Simulation summary

[Ziman's formula (on r2SCAN's electron-phonon coupling, with PBEsol's spin-orbit correction)] CuSn2 (space group Fm-3m): temperature coefficient of the phonon-limited resistivity at 300 K (r2SCAN, with any spin-orbit correction) = 0.344 % per K
[Ziman's formula (on r2SCAN's electron-phonon coupling, with PBEsol's spin-orbit correction)] CsTi4Ge2Si2Te4 (space group Cmm2), spin-orbit: if heavy: temperature coefficient of the phonon-limited resistivity at 300 K (r2SCAN, with any spin-orbit correction) = 0.390 % per K
[Ziman's formula (on r2SCAN's electron-phonon coupling, with PBEsol's spin-orbit correction)] ScHfMo4 (space group F-43m), spin-orbit: if heavy: temperature coefficient of the phonon-limited resistivity at 300 K (r2SCAN, with any spin-orbit correction) = 0.366 % per K